Fe3Co4 (I4/mmm), (110) surface; r2SCAN (remark: on (110), next to Fe); dissociation barrier of adsorbed H2 (r2SCAN): 0.13 eV; transition-state energy E_TS for dissociative adsorption of H2 (r²SCAN): 0.01 eV